[DFT (r2SCAN)] Si3BN5 [R-3]: ΔEf = -1.2 eV atom⁻¹